r2SCAN predicts that Ba2Pd3 intermetallic [Cmce, No. 64] has a magnetic moment per formula unit of 0.00 μB.